crystal & symmetry & theory & E_hull [meV/atom] & crystal binding energy relative to isolated atoms [eV per atom] & total density of states (TDOS) at E_F [per eV per atom] & band-structure Sommerfeld coefficient γ_band [mJ/(mol K²)] & theoretical density [g/cc] & ΔE_f with SOC [eV per atom] \\
\hline
orthorhombic Pd4 Pt1 Ti1 & #65 & r²SCAN & 2 & 5.01 & 0.48 & 6.84 & 12.41 & -0.540 \\